Calculated properties

monoclinic ordered Ge0.25Si0.75 (Cm, No. 8)
functional: PET-OMAD-S (machine-learned potential)
unit cell volume (24 atoms): 494.8 Å³

orthorhombic ordered MgSe0.125Te0.875 (Fmm2, No. 42)
functional: PBEsol
unit cell volume (64 atoms): 2069 Å³